Calculated properties

| Compound | Space group | Theory | Largest principal value of the lattice thermal conductivity tensor at room temperature (HSE06) [W/mK] |
|---|---|---|---|
| Sr2Hf7O16 | R-3 | HSE | 6.30 |